First-principles data

monoclinic NiAuF<sub>5</sub> (space group No. 15)
functional: r²SCAN+U
CBM effective mass: 18.00 m0

tetragonal TaRu(101) on top of monoclinic hafnium trisulfide (001)
functional: r²SCAN+rVV10
remark: this method failed a lab check: work of separation
work of separation per unit area: 2.42 J m⁻²

Ge3Sn2S2Te3 (space group R3m)
functional: PET-OMat-S (machine-learned potential)
enthalpy of formation: -0.19 eV atom⁻¹

As4S3 (space group R3m), temperature: 600, bands: hse06, carriers: holes, doping: 21
functional: phonons at Γ and the response to a field (r²SCAN+rVV10)
zero-frequency dielectric constant ε(0) given to AMSET: 6.4
effective energy of the polar optical phonons: 25 meV

orthorhombic Sr<sub>3</sub>C<sub>3</sub>H<sub>2</sub> (space group No. 63)
functional: r2SCAN meta-GGA
mean Bader effective charge Q<sub>B</sub> of Sr: 1.47 e
mean Bader effective charge Q<sub>B</sub> of C: -0.94 e
mean Bader effective charge Q<sub>B</sub> of H: -0.79 e

tetragonal CuIn<sub>4</sub>AlSe<sub>8</sub> (space group No. 111)
functional: HSE06 hybrid DFT
calculated maximum bandgap in the neighbourhood of the Fermi energy: 1.298 eV
calculated energy separation between the highest filled and lowest empty states: 1.298 eV

tetragonal Mn<sub>3</sub>Ni<sub>4</sub>Ga (space group No. 139)
functional: r2SCAN meta-GGA
reflectance at a wavelength of 450 nm: 42 %
reflectance at a wavelength of 550 nm: 47 %
reflectance at a wavelength of 633 nm: 49 %
reflectance at a wavelength of 650 nm: 50 %

BaSrCu2O4 (space group P4/mmm)
functional: r2SCAN meta-GGA
compression modulus: 118 GPa

orthorhombic La<sub>2</sub>CuGa (space group No. 38)
functional: r2SCAN meta-GGA
compression modulus: 54 GPa

triclinic WMo<sub>2</sub> (space group No. 2)
functional: r2SCAN meta-GGA
W-5d N(E<sub>F</sub>) per eV per W atom: 0.36
Mo-4d N(E<sub>F</sub>) per eV per Mo atom: 0.44

monoclinic Ba(SCN)Cl (space group No. 11)
functional: r2SCAN meta-GGA
average Ba vibrational frequency ω<sub>av</sub>: 83 cm-1
average C vibrational frequency ω<sub>av</sub>: 750 cm-1
average N vibrational frequency ω<sub>av</sub>: 538 cm-1
average S vibrational frequency ω<sub>av</sub>: 231 cm-1
average Cl vibrational frequency ω<sub>av</sub>: 139 cm-1

monoclinic FeCo<sub>3</sub>B<sub>4</sub> (space group No. 6), double counting: fixed, bands: r2scan, kelvin: 600
functional: r²SCAN+DMFT at 600 K with a fixed double counting
DMFT magnetic-ion character of the band-edge states (lesser of the two edge values, 0 if there is no gap or a broad band defines it): 0.00 %

Y5Ga4 (space group C2/m)
functional: r2SCAN meta-GGA
compression modulus: 64 GPa

rhombohedral NiSnF<sub>6</sub> (space group No. 148), at 5 GPa
functional: MACE-MPA-0 (machine-learned potential)
wavenumber of the lowest-lying optical phonon at the Brillouin zone centre (negative if imaginary): 164.2 cm-1

La2MnRh3Ge4 (space group P-4m2)
functional: r2SCAN meta-GGA
atomic volume: 18.8 Å3/atom

hexagonal Li<sub>3</sub>P (space group No. 194), substitutional S on the P site, optimal growth conditions for forming the defect
functional: r²SCAN with HSE06 band edges
formation energy with the Fermi level at midgap: -0.30 eV

monoclinic Bi<sub>3</sub>SeS<sub>3</sub> (space group No. 11)
functional: r²SCAN with spin–orbit coupling
remark: The undoped crystal's own electrons and holes change the coefficient by 10 μV/K or more up to 10²¹ per cm³ at 300 K, up to 10²¹ at 600 K and up to 10²¹ at 900 K, and the second set's often at heavier doping and lower temperature too. Those values, of which some even have their sign reversed, hang on the overlap, and on giving electrons and holes the same relaxation time. r2SCAN can close a real gap. HSE06 gives these bands no gap
σ/τ (undoped, 300 K): 220 ×10¹⁸ per Ω m s
σ/τ (undoped, 600 K): 210 ×10¹⁸ per Ω m s
σ/τ (undoped, 900 K): 200 ×10¹⁸ per Ω m s

monoclinic IrSb<sub>2</sub> (space group No. 14)
functional: r2SCAN meta-GGA
per-axis rms displacement of Ir atoms from equilibrium at 298 K: 0.057 Å
per-axis rms displacement of Sb atoms from equilibrium at 298 K: 0.064 Å

Tl3AsSe3 (space group R3m), on the r2SCAN+rVV10 structure
functional: G0W0 from r²SCAN
calculated E<sub>g</sub>: 1.41 eV
lab value: band gap 1.3 eV

rock-salt BaO (space group No. 225), (100) face
functional: r2SCAN meta-GGA
remark: on (100), with the saddle 0.33 eV below the gas
energy barrier for dissociating gaseous NH<sub>3</sub> on the surface (r²SCAN): 0.00 eV

orthorhombic Mn<sub>3</sub>FeGe<sub>2</sub> (space group No. 72)
functional: PBEsol+DMFT at 600 K with a fixed double counting, paramagnetic
DMFT bandgap E<sub>g</sub> in the PM phase: 0.0 eV
largest unscreened (instantaneous) local moment along one axis within DMFT: 3.54 Bohr magnetons
DMFT persistent local moment: 3.34 Bohr magnetons

HfAg (space group Cmcm)
functional: r2SCAN meta-GGA
enthalpy of formation: 0.10 eV atom⁻¹

monoclinic Na<sub>2</sub>NiMnO<sub>4</sub> (space group No. 10)
functional: r²SCAN+U
E<sub>VBM</sub> − E<sub>VBM</sub>(opposite spin): 0.92 eV
energy of the other spin channel's band edge above the conduction band minimum: 0.91 eV

double perovskite Ba<sub>2</sub>DySbO<sub>6</sub>
functional: r2SCAN meta-GGA
wavenumber of the highest-lying longitudinal polar phonon: 713 cm-1

monoclinic Ti<sub>6</sub>In<sub>2</sub>O (space group No. 12), (100) face
functional: r2SCAN meta-GGA
surface energy per unit area: 1.68 J m⁻²

monoclinic K<sub>2</sub>NaGaI<sub>4</sub> (space group No. 10), neutral Na antisite on the K site (site 1 of 2), supercell size: 32 atoms
functional: HSE06 hybrid DFT
calculated maximum bandgap in the neighbourhood of the Fermi energy: 3.737 eV
calculated energy separation between the highest filled and lowest empty states: 3.737 eV

KTlHgS2 (space group P2/c)
functional: HSE06 hybrid DFT
calculated lowest direct bandgap: 2.08 eV
calculated energy gap including spin-orbit interaction: 1.99 eV
calculated E<sub>g</sub>^dir (with SOC): 1.99 eV

monoclinic InGaZnO<sub>4</sub> (space group No. 10), pair made of a Zn antisite on the Ga site and a Ga antisite on the Zn site, ordered alloy
functional: HSE06 hybrid DFT
remark: shallow levels aren't counted
maximum stable charge: 1 e
minimum stable charge: 0 e

orthorhombic Pt<sub>3</sub>Sb<sub>2</sub> (space group No. 72)
functional: r2SCAN meta-GGA
DOS(E<sub>F</sub>) (with SOC): 0.27 per eV per atom

cubic rubidium selenide (111) on top of hexagonal gallium(II) sulfide (0001)
functional: r²SCAN+rVV10
work of separation per unit area: 0.180 J m⁻²
shortest nearest-neighbor distance across the interface: 3.36 Å
interface dipole barrier: -1.12 eV

ruthenium aluminide (110)/tin selenide monolayer junction
functional: r²SCAN+rVV10
remark: the sheet didn't stay whole
rigid work of separation: 3.01 J m⁻²
interface distance d: 2.21 Å
contact work function: 4.86 eV
vacuum-level shift ΔE<sub>vac</sub> upon sheet adsorption: -0.518 eV

rhombohedral MgV(CO<sub>3</sub>)<sub>2</sub> (space group No. 148)
functional: r²SCAN with spin–orbit coupling
V orbital moment for magnetization along [−0.02 1 0]: -0.027 Bohr magnetons